DFT results

* Mg2AgAu2 (space group P4/mbm): DFT (r2SCAN) K0 82 GPa
* La3CuO6 (space group P2/m), (110) slab, 9.5-Å-thick slab: hybrid DFT (HSE06) specific surface energy 0.71 J m⁻²
* Si3Te2Se (space group P-3m1): r²SCAN+rVV10 average volume per atom 22.6 Å3/atom
* K2NiF4-type Rb2MgF4 (space group I4/mmm), valence-band holes: r²SCAN+SOC (remark: The holes are so heavy that they may hop rather than move in bands, which the calculation assumes) Seebeck coefficient at 300 K and a carrier concentration of 1e+18 cm⁻³ 846 μV K⁻¹, Seebeck coefficient at 300 K and a carrier concentration of 1e+19 cm⁻³ 648 μV K⁻¹, Seebeck coefficient at 300 K and a carrier concentration of 1e+20 cm⁻³ 450 μV K⁻¹, Seebeck coefficient at 300 K and a carrier concentration of 1e+21 cm⁻³ 257 μV K⁻¹
* Zn2GeSiN4 (space group I-42m): DFT (r2SCAN) calculated band gap Eg 2.23 eV
* bismuth arsenate (space group I4_1/a), evaluated at temperature T = 600 K: DFT (r2SCAN) wavenumber below which vibrational modes carry 50% of the heat current 84 cm⁻¹, wavenumber below which vibrational modes carry 90% of the heat current 401 cm⁻¹
* PbCd4Se5 (space group Imm2): PET-MAD-S 1.6 (machine-learned potential) minimum optical phonon frequency ω_min at the Γ point (imaginary modes negative) 16.63 cm⁻¹
* La2Sc2In2O (space group I4/mmm): DFT (r2SCAN) E_f -1.39 eV per atom